Computed values

Calculations on monoclinic PdNiSi$_2$ (P2$_1$/m, No. 11) with PET-OMat-S (machine-learned potential) yield a unit cell volume (8 atoms) of 109.2 Å³. Calculations on tetragonal CsKH$_2$Br$_4$ (I422, No. 97) with AM05 yield a conventional cell volume of 530.4 Å³ and a number of formula units Z of 2. With TPSS, we obtain for trigonal ZrHfNb$_2$N$_4$ (P3m1, No. 156) a volume of the conventional unit cell of 91.09 Å³ and a number of formula units Z of 1. Calculations on hexagonal pentavanadium trisilicide (P6$_3$/mcm, No. 193) with PBE yield a unit cell volume (16 atoms) of 212.0 Å³. With PET-OMat-S (machine-learned potential), we obtain for MnCoP (P-62m) a conventional cell volume (9 atoms) of 101.8 Å³. With MACE-MPA-0 (machine-learned potential), we obtain for PdTe2 (Pa-3) a volume of the unit cell of 300.8 Å³ and a number of formula units Z of 4. Calculations on Ta3VP4 (P63/mmc) with r²SCAN yield a unit cell volume of 247.8 Å³ and a number of atoms in the cell of 16. Calculations on rhombohedral YAgO$_3$ (R-3c, No. 167) with MACE-MPA-0 (machine-learned potential) yield a cell volume V (hexagonal axes, Z = 6) of 389.3 Å³ and a volume per atom of 12.98 Å³. Calculations on Fe3Se (Cmcm) with PBEsol yield a unit-cell volume of 194.2 Å³, a number of atoms in the cell of 16 and a volume per atom of 12.14 Å³. Calculations on monoclinic Sn$_2$Bi$_2$SeTe$_4$ (Cm, No. 8) with PBE yield a conventional cell volume of 636.6 Å³, a number of atoms in the cell of 18 and a volume per atom of 35.37 Å³. With PBE, we obtain for monoclinic Ta$_3$WO$_8$ (P2/m, No. 10) a conventional cell volume of 142.2 Å³, a number of atoms in the cell of 12 and a volume per atom of 11.85 Å³. Calculations on Bi2InO4F (C2/m) with r2SCAN+D3(BJ) yield a volume of the conventional unit cell of 222.0 Å³, a number of atoms in the cell of 16 and a volume per atom of 13.87 Å³. Calculations on Cs2GaAlH4 (P21/m) with r²SCAN yield a conventional cell volume of 370.7 Å³ and a number of formula units Z of 2. Calculations on NiSe (P4/nmm) with r2SCAN+rVV10 yield a unit cell volume of 71.08 Å³, a number of formula units Z of 2 and a volume per atom of 17.77 Å³. With HSE06, we obtain for orthorhombic manganese orthostannate (Cmmm, No. 65) a unit-cell volume of 178.6 Å³ and a number of formula units Z of 2. With B1WC, we obtain for orthorhombic Zn$_2$CdO$_3$ (Cmc2$_1$, No. 36) a volume of the conventional unit cell (Z = 4) of 311.2 Å³.